1. cobalt diantimonide (space group No. 205): MACE-MPA-0 (machine-learned potential) cell volume V (12 atoms) 242.6 Å³, volume per atom 20.22 Å³
2. SrAu5 (space group No. 191): DFT (PBEsol) cell volume 124.1 Å³, number of formula units Z 1
3. La3N2Cl3 (space group No. 63): r2SCAN+rVV10 unit cell volume 713.3 Å³, number of formula units Z 4, volume per atom 22.29 Å³
4. hcp Ag (space group P63/mmc): PBE+D3(BJ) volume of the conventional unit cell (2 atoms) 33.87 Å³
5. marcasite-type osmium diantimonide: BLYP unit cell volume (6 atoms) 141.0 Å³
6. FePd6Au (space group No. 123): PET-OMat-S (machine-learned potential) cell volume V 122.4 Å³, number of atoms in the cell 8, volume per atom 15.29 Å³
7. AgCd26Se26At (space group Cm): HSEsol volume of the conventional unit cell 3052 Å³, number of formula units Z 2
8. Sr2Ir2ZnGa (space group Ibam): DFT (r2SCAN) volume of the conventional unit cell 537.4 Å³, number of atoms in the cell 24
9. Ag2Co2SnSe5 (space group No. 5): DFT (r2SCAN) unit cell volume 494.6 Å³, number of atoms in the cell 20
10. Ta4CoRh (space group F-43m): DFT (r2SCAN) (remark: not the ground state; doubtful) cell volume V 408.6 Å³, number of formula units Z 4
11. Ba2ZnCdSn2 (space group No. 12): HISS unit cell volume (24 atoms) 794.2 Å³
12. CuCoV4O12 (space group No. 1): r2SCAN+U cell volume V 236.9 Å³, number of formula units Z 1
13. Rb2CaH4 (space group No. 139): rVV10 unit-cell volume (14 atoms) 288.8 Å³, volume per atom 20.63 Å³
14. Ta2W3 (space group No. 139): hybrid DFT (HSE06) unit cell volume (Z = 2) 165.7 Å³, volume per atom 16.57 Å³
15. In3AlO6 (space group No. 146): MACE-MPA-0 (machine-learned potential) unit-cell volume (hexagonal axes) 357.0 Å³, number of formula units Z 3, volume per atom 11.90 Å³
16. Hf2CAl (space group No. 44): WC unit cell volume 122.6 Å³, number of formula units Z 2
17. Ba2MgO3 (space group No. 71): DFT (PBEsol) (remark: doubtful: two programs disagree under PBEsol) unit cell volume 199.7 Å³, number of atoms in the cell 12, volume per atom 16.64 Å³
18. La2Al3Si (space group No. 25): r2SCAN+D3(BJ) unit cell volume (6 atoms) 143.9 Å³
19. ZrTi4VN6 (space group No. 156): hybrid DFT (HSE06) unit cell volume 114.8 Å³, number of atoms in the cell 12
20. NiPt (space group No. 156): DFT (PBE) conventional cell volume 81.56 Å³, number of formula units Z 3
21. cadmium titanate (space group No. 155): DFT (PBEsol) unit cell volume (hexagonal axes) 353.5 Å³, number of formula units Z 6
22. VCu2Ge (space group No. 139): DFT (PBEsol) cell volume (8 atoms) 101.9 Å³
23. CaMg2P2 (space group No. 139): DFT (PBEsol) volume of the unit cell (Z = 2) 207.9 Å³
24. Hg4Ag4Pd (space group No. 139): MACE-MPA-0 (machine-learned potential) conventional cell volume 353.7 Å³, number of formula units Z 2